compound, symmetry, functional, result
cubic perovskite BaPbO₃, -, PBE, unit cell volume 82.34 Å³; number of atoms in the cell 5
LiGaW2O8, P2/c, r²SCAN, unit cell volume (Z = 2) 257.3 Å³
tetragonal ruthenium nickel germanide (RuNiGe₂), #123, PBE, unit cell volume 54.23 Å³; number of atoms in the cell 4
orthorhombic lead zirconium titanium oxide (Pb₃ZrTi₂O₉), #25, PBEsol, unit cell volume 199.6 Å³; number of atoms in the cell 15
tetragonal Ca₂MgNBi, #123, PET-OMAD-S (machine-learned potential), unit cell volume 103.9 Å³; number of atoms in the cell 5
monoclinic Mg₂CuGeO₄, #8, rev-vdW-DF2, unit cell volume 166.4 Å³; number of atoms in the cell 16
hexagonal aluminum niobium carbide (AlNbC₂), #186, r²SCAN, unit cell volume (8 atoms) 105.9 Å³; volume per atom 13.24 Å³
hexagonal tin telluride (Sn₂Te), #194, AM05, unit cell volume (6 atoms) 178.2 Å³
hexagonal hafnium iron germanide (HfFe₆Ge₆), #191, PBE, unit cell volume 178.7 Å³; number of formula units Z 1
Ba3La2Ge3, P63/mcm, r²SCAN, unit cell volume 564.8 Å³; number of atoms in the cell 16
Fe2PtNi, P3m1, PBE, unit cell volume 51.83 Å³; number of formula units Z 1
LaZr2NbO8, I-4, r²SCAN, unit cell volume (Z = 2) 300.5 Å³; volume per atom 12.52 Å³